We ran rVV10 on Mo5S6Se4 (Cm) and found that its ΔHf is -0.82 eV atom⁻¹.
When ErFe2Si2 (#139) is calculated with r2SCAN meta-GGA, the stiffness coefficient c11 is 192 GPa, the stiffness coefficient c12 is 117 GPa, the stiffness coefficient c13 is 84.2 GPa, the stiffness coefficient c33 is 256 GPa, the stiffness coefficient c44 is 79.1 GPa and the stiffness coefficient c66 is 104 GPa.
We ran r2SCAN meta-GGA on Bi6MgO4(AsO4)4 (P-1) and found that its electron DOS effective mass is 2.2 m0, its conduction band effective density of states Nc at 300 K is 8e+19 per cm³, its energy separation to the next conduction band is 0.10 eV, its effective hole mass is 5.0 m0, its mh* (DOS) is 6.7 m0 and its effective valence band density of states (300 K) is 4.4e+20 per cm³.
When Y2Au3Zn4Al (#115) is calculated with r2SCAN meta-GGA, the hyperbolic window width is 0.00 eV and the absorptive part ε2 of the interband dielectric function averaged from 800 to 2500 nm is 35.
When the neutral oxygen vacancy (site 4 of 7) in BaCuP2O7 (#2) (44-atom supercell) is calculated with DD-r2SCANH, the calculated widest DOS gap near the Fermi level EF is 5.701 eV, the calculated energy gap between occupied and unoccupied states is 5.701 eV, the cell spin magnetic moment is 4 Bohr magnetons and the maximum local spin moment is 0.847 Bohr magnetons.
When Na2Te2O7 (#74) is calculated with r2SCAN0, the calculated band-gap energy is 4.13 eV.
We ran r2SCAN meta-GGA on Ce2Np2N7 (Fd-3m) and found that its magnetisation μ0M is 0.076 T.
We ran HSE06 hybrid DFT on Hf2Ta3MoC6 (#164) (remark: doubtful: it includes the strain energy of another functional's geometry) and found that its ΔHf is -0.72 eV atom⁻¹.